First-principles data

DFT (r2SCAN) run on lanthanum iridium aluminum silicide La₂Ir₄AlSi₃ (P4̄m2) finished: energy above hull = 16 meV/atom, cohesive energy = 6.48 eV/atom, states at Fermi level = 0.62 per eV per atom, unenhanced Sommerfeld coefficient = 14.5 mJ/(mol K²), density = 10.79 g/cm³, formation energy with spin-orbit coupling = -1.081 eV/atom
DFT (r2SCAN) run on intermetallic Y₃Mg₃Au₂Al (P6̄2m) finished: energy above hull = 45 meV/atom, cohesive energy = 3.68 eV/atom, states at Fermi level = 0.69 per eV per atom, unenhanced Sommerfeld coefficient = 14.76 mJ/(mol K²), density = 6.09 g/cm³, formation energy with spin-orbit coupling = -0.602 eV/atom
DFT (r2SCAN) run on MgIn2 (P2/m) finished: energy above hull = 17 meV/atom, cohesive energy = 2.26 eV/atom, states at Fermi level = 0.39 per eV per atom, unenhanced Sommerfeld coefficient = 2.76 mJ/(mol K²), density = 5.91 g/cm³
r2SCAN+rVV10 run on cesium lithium uranium selenide Cs₃LiU₂Se₆ (C2/m) finished: energy above hull = 11 meV/atom, cohesive energy = 4.25 eV/atom, states at Fermi level = 0.19 per eV per atom, unenhanced Sommerfeld coefficient = 5.4 mJ/(mol K²), density = 5.83 g/cm³, formation energy with spin-orbit coupling = -1.582 eV/atom
DFT (r2SCAN) run on intermetallic ZrTaZn₆ (P4/mmm) finished: energy above hull = 49 meV/atom, cohesive energy = 3.00 eV/atom, states at Fermi level = 0.46 per eV per atom, unenhanced Sommerfeld coefficient = 8.56 mJ/(mol K²), density = 8.89 g/cm³, formation energy with spin-orbit coupling = -0.187 eV/atom
DFT (r2SCAN) run on Cr19S30 (P-1) finished: energy above hull = 31 meV/atom, cohesive energy = 4.14 eV/atom, states at Fermi level = 0.28 per eV per atom, unenhanced Sommerfeld coefficient = 32.3 mJ/(mol K²), density = 3.73 g/cm³
DFT (r2SCAN) run on intermetallic Ta₆Mo (I4/mmm) finished: energy above hull = 16 meV/atom, cohesive energy = 7.68 eV/atom, states at Fermi level = 1.11 per eV per atom, unenhanced Sommerfeld coefficient = 18.41 mJ/(mol K²), density = 15.88 g/cm³, formation energy with spin-orbit coupling = -0.062 eV/atom
DFT (r2SCAN) run on dysprosium palladium silicide DyPd₂Si₂ (I4/mmm) finished: energy above hull = 0.0 meV/atom, states at Fermi level = 0.42 per eV per atom, unenhanced Sommerfeld coefficient = 4.90 mJ/(mol K²), density = 8.49 g/cm³
DFT (r2SCAN) run on ordered Mg₀.₅Zn₂.₅Ga (Immm) finished: energy above hull = 80 meV/atom, cohesive energy = 1.83 eV/atom, states at Fermi level = 0.26 per eV per atom, unenhanced Sommerfeld coefficient = 2.48 mJ/(mol K²), density = 6.10 g/cm³
DFT (r2SCAN) run on MgTiZnIn (Pmmm) finished: energy above hull = 37 meV/atom, cohesive energy = 2.75 eV/atom, states at Fermi level = 0.31 per eV per atom, unenhanced Sommerfeld coefficient = 2.96 mJ/(mol K²), density = 5.80 g/cm³
DFT (r2SCAN) run on hafnium tantalum aluminum boride Hf₂TaAlB₈ (P6/mmm) finished: energy above hull = 58 meV/atom, cohesive energy = 6.84 eV/atom, states at Fermi level = 0.17 per eV per atom, unenhanced Sommerfeld coefficient = 4.8 mJ/(mol K²), density = 9.64 g/cm³, formation energy with spin-orbit coupling = -0.690 eV/atom
DFT (r2SCAN) run on intermetallic Ba₃Au (Pnma) finished: energy above hull = 8 meV/atom, cohesive energy = 2.81 eV/atom, states at Fermi level = 0.87 per eV per atom, unenhanced Sommerfeld coefficient = 8.16 mJ/(mol K²), density = 5.22 g/cm³, formation energy with spin-orbit coupling = -0.428 eV/atom